According to r2SCAN with spin–orbit coupling, p-type carriers in ZrCuSiAs-type LaZnAsO (remark: The undoped crystal's own electrons and holes change the coefficient by 10 μV/K or more up to 10¹⁸ per cm³ at 900 K, and the second set's often at heavier doping and lower temperature too. Those values hang on the gap, and on giving electrons and holes the same relaxation time. r2SCAN usually makes a gap too narrow. HSE06 gives these bands a gap of 1.21 eV) has a Seebeck coefficient at 900 K (doping 1e+18 per cm³) of 362 μV/K, a Seebeck coefficient at 900 K (doping 1e+19 per cm³) of 461 μV/K, a Seebeck coefficient at 900 K (doping 1e+20 per cm³) of 275 μV/K and a Seebeck coefficient at 900 K (doping 1e+21 per cm³) of 109 μV/K.
At the HSE06 with spin–orbit coupling level, CB electrons in PdPt3Se8 in R-3m shows a Seebeck coefficient at 900 K (doping 1e+18 per cm³) of -61 μV/K, a Seebeck coefficient at 900 K (doping 1e+19 per cm³) of -70 μV/K, a Seebeck coefficient at 900 K (doping 1e+20 per cm³) of -124 μV/K and a Seebeck coefficient at 900 K (doping 1e+21 per cm³) of -72 μV/K.
According to HSE06 with spin–orbit coupling, p-type carriers in CdAl4As4S in R3m has a Seebeck coefficient at 900 K (doping 1e+18 per cm³) of 624 μV/K, a Seebeck coefficient at 900 K (doping 1e+19 per cm³) of 428 μV/K, a Seebeck coefficient at 900 K (doping 1e+20 per cm³) of 246 μV/K and a Seebeck coefficient at 900 K (doping 1e+21 per cm³) of 118 μV/K.
According to HSE06 with spin–orbit coupling, CB electrons in struvite-type KMgAsO4·6H2O has a Seebeck coefficient at 900 K (doping 1e+18 per cm³) of -553 μV/K, a Seebeck coefficient at 900 K (doping 1e+19 per cm³) of -356 μV/K and a Seebeck coefficient at 900 K (doping 1e+20 per cm³) of -172 μV/K.
According to HSE06 with spin–orbit coupling, p-type carriers in BaP3 in C2/m has a Seebeck coefficient at 900 K (doping 1e+18 per cm³) of 679 μV/K, a Seebeck coefficient at 900 K (doping 1e+19 per cm³) of 553 μV/K, a Seebeck coefficient at 900 K (doping 1e+20 per cm³) of 357 μV/K and a Seebeck coefficient at 900 K (doping 1e+21 per cm³) of 170 μV/K.
According to r2SCAN with spin–orbit coupling, CB electrons in LaAgZnAs2 in P3m1 (remark: The undoped crystal's own electrons and holes change the coefficient by 10 μV/K or more up to 10¹⁸ per cm³ at 600 K and up to 10¹⁹ at 900 K, and the second set's often at heavier doping and lower temperature too. Those values hang on the gap, and on giving electrons and holes the same relaxation time. r2SCAN usually makes a gap too narrow. HSE06 gives these bands a gap of 0.71 eV) has a Seebeck coefficient at 900 K (doping 1e+18 per cm³) of -45 μV/K, a Seebeck coefficient at 900 K (doping 1e+19 per cm³) of -404 μV/K, a Seebeck coefficient at 900 K (doping 1e+20 per cm³) of -321 μV/K and a Seebeck coefficient at 900 K (doping 1e+21 per cm³) of -160 μV/K.
According to r2SCAN with spin–orbit coupling, p-type carriers in Na3SbO4 in P2/c (remark: The holes are so heavy that they may hop rather than move in bands, which the calculation assumes) has a Seebeck coefficient at 900 K (doping 1e+18 per cm³) of 873 μV/K, a Seebeck coefficient at 900 K (doping 1e+19 per cm³) of 674 μV/K, a Seebeck coefficient at 900 K (doping 1e+20 per cm³) of 476 μV/K and a Seebeck coefficient at 900 K (doping 1e+21 per cm³) of 276 μV/K.
According to r2SCAN with spin–orbit coupling, CB electrons in AgZn2F5 in Cmcm has a Seebeck coefficient at 900 K (doping 1e+18 per cm³) of -539 μV/K, a Seebeck coefficient at 900 K (doping 1e+19 per cm³) of -343 μV/K and a Seebeck coefficient at 900 K (doping 1e+20 per cm³) of -160 μV/K.